## RbMnAs (space group P4/nmm)
r²SCAN+rVV10 results
electron density of states mass: 0.29 m_e
effective density of conduction states at 300 K: 3.9e+18 per cm³
distance to the next conduction band of its spin: 0.16 eV
hole mass: 0.83 m_e
hole density of states mass: 2.8 m_e
effective density of valence states at 300 K: 1.2e+20 per cm³

## K2PtCl6-type Cl6Cs2Rh
r²SCAN+rVV10 results
electron density of states mass: 2.7 m_e
effective density of conduction states at 300 K: 1.1e+20 per cm³
distance to the next conduction band of its spin: 2.04 eV
distance to the conduction bottom of the other spin: 1.66 eV
hole mass: 4.6 m_e
hole density of states mass: 5.3 m_e

## Na3PaS4 (space group Cmmm)
DFT-r2SCAN results
electron density of states mass: 11 m_e
effective density of conduction states at 300 K: 9.5e+20 per cm³
distance to the next conduction band: 0.06 eV
hole mass: 3.5 m_e
hole density of states mass: 6.5 m_e
effective density of valence states at 300 K: 4.2e+20 per cm³

## C$_{14}$H$_{15}$N$_{5}$O$_{4}$ (space group P-1)
r²SCAN+rVV10 results
electron density of states mass: 7.3 m_e
effective density of conduction states at 300 K: 5e+20 per cm³
distance to the next conduction band: 0.20 eV
hole mass: 3.4 m_e
hole density of states mass: 5.0 m_e
effective density of valence states at 300 K: 2.8e+20 per cm³

## K$_{2}$HfI$_{2}$Br$_{4}$ (space group I4/mmm)
r²SCAN+rVV10 results
electron density of states mass: 4.3 m_e
effective density of conduction states at 300 K: 2.2e+20 per cm³
distance to the next conduction band: 0.00 eV
hole mass: 1.3 m_e
hole density of states mass: 3.1 m_e
effective density of valence states at 300 K: 1.4e+20 per cm³

## C$_{30}$H$_{24}$Cl$_{2}$N$_{8}$O$_{2}$ (space group P-1)
r²SCAN+rVV10 results
electron density of states mass: 6.7 m_e
effective density of conduction states at 300 K: 4.4e+20 per cm³
distance to the next conduction band: 0.00 eV
hole mass: 5.4 m_e
hole density of states mass: 7.7 m_e
effective density of valence states at 300 K: 5.4e+20 per cm³

## Nd$_{3}$WO$_{6}$(BO$_{3}$) (space group P6$_{3}$)
DFT-r2SCAN results
electron density of states mass: 3.4 m_e
effective density of conduction states at 300 K: 1.6e+20 per cm³
distance to the next conduction band: 0.15 eV
hole mass: 4.9 m_e
hole density of states mass: 10 m_e
effective density of valence states at 300 K: 8.3e+20 per cm³

## K$_{2}$CoAgH$_{6}$ (space group P-3m1)
DFT-r2SCAN results
electron density of states mass: 1.8 m_e
effective density of conduction states at 300 K: 6.3e+19 per cm³
distance to the next conduction band: 0.64 eV
hole mass: 15 m_e
hole density of states mass: 36 m_e
effective density of valence states at 300 K: 5.4e+21 per cm³